First-principles data

HSE06 run on GaTiSe3 in Pnma finished: calculated VBM–CBM gap = 1.2 eV